| formula | symmetry | method | result |
|---|---|---|---|
| BaPdCu | Imma | r²SCAN+rVV10 | conventional cell volume 246.7 Å³; number of formula units Z 4 |
| orthorhombic Ag$_{3}$Sn | Pmmn | PET-OMAD-S (machine-learned potential) | conventional cell volume (8 atoms) 144.8 Å³; volume per atom 18.10 Å³ |
| rhombohedral ordered Y$_{2}$S$_{1.5}$Te$_{1.5}$ | R3m | PBE+D3(BJ) | volume of the conventional unit cell (hexagonal axes) 833.8 Å³; number of atoms in the cell 30 |
| hexagonal InCu$_{2}$ | P6/mmm | PBE | volume of the conventional unit cell 46.81 Å³; number of formula units Z 1; volume per atom 15.60 Å³ |